Simulation summary

Task: estimate the HSE06 + spin-orbit coupling result for 1T-PtS2 (P-3m1).
Answer: S$_{undoped}$(600 K) -419 uV/K and S$_{undoped}$(900 K) -270 uV/K

Q: What does r²SCAN+rVV10 give for CaSn2S4 (Ama2)?
A: The energy above hull (E$_{hull}$) is 81 meV atom⁻¹, the cohesive energy E$_{c}$ is 4.07 eV/atom, the density ρ is 3.95 g/cm³ and the ΔH$_{f}$ (incl. SOC) is -0.997 eV/atom.

Q: What does SevenNet-l3i5 (machine-learned potential) give for MoRhCu$_{4}$ (F$\bar{4}$3m)?
A: The cell volume per atom is 12 A^3/atom.

Task: estimate the r²SCAN+rVV10 shifted to the HSE06 gap result for BaAl$_{4}$Te$_{7}$ (Pmn2$_{1}$).
Answer: n (E ∥ a, λ = 589 nm) 2.99, refractive index at 589 nm for light polarized along b 2.90 and refractive index along the c axis at 589 nm 2.87

Task: estimate the r²SCAN result for Ta2MnCo (Fm-3m).
Answer: real part of the dielectric constant at a wavelength of 633 nm 15 and absorptive part ε$_{2}$ of the complex permittivity for 633 nm light 21

Q: What does r²SCAN+D3(BJ) give for TeO2 (Aea2)?
A: The frequency of the lowest Γ-point optical mode (negative values denote imaginary frequencies) is -40.80 1/cm.

Task: estimate the r²SCAN result for Fe$_{14}$AlGe (Cmmm).
Answer: m(Al) -0.15 Bohr magnetons and m(Ge) -0.11 Bohr magnetons

Task: estimate the r²SCAN result for the (0001) surface of SrGa2Sb2O7 (R32) (ending in half a plane of O over Sb, from the bulk band edges).
Answer: surface electron affinity χ 3.0 eV